Computed values

compound  space group  functional  result
Al3As5GaIn  Imm2, no. 44  BEEF-vdW  volume of the conventional unit cell 499.6 Å³; number of formula units Z 2; volume per atom 24.98 Å³
Ni3S2  R32, no. 155  DFT (PBE)  unit cell volume (hexagonal axes) 202.6 Å³; number of formula units Z 3